Task: estimate the DFT-r2SCAN result for AsNa<sub>2</sub>S<sub>3</sub> in C2/m, #12.
Answer: total spin moment 0.00 μB per formula unit

Task: estimate the HSE06+D3 result for Cl<sub>2</sub>HfI<sub>2</sub> in P2/c, #13.
Answer: total spin moment per formula unit 0.00 μB

Q: What does r2SCAN+rVV10 give for F<sub>11</sub>I<sub>2</sub>Sb<sub>2</sub> in C2, #5?
A: The total magnetic moment per formula unit is 0.00 μB.

Q: What does DFT-PBEsol give for PrAlO3 in R-3c (remark: other calculations of this phase find no net moment)?
A: The total spin moment per formula unit is 2.0 μB.

Q: What does LAK give for CrRuTiZr in P4mm, #99 (remark: another spin order may be lower)?
A: The magnetic moment per formula unit is 1.75 μB.

Q: What does DFT-r2SCAN give for Ba<sub>3</sub>Nb<sub>2</sub>O<sub>18</sub>P<sub>4</sub> in P-1, #2?
A: The total spin moment per formula unit is 0.00 μB.

Q: What does DFT-r2SCAN give for Mg2MnTi3O8 in R3m?
A: The magnetic moment is 3.00 μB per formula unit.

Q: What does DFT-r2SCAN give for Li2MnSiS4 in I-4?
A: The magnetic moment is 0.00 μB/formula unit.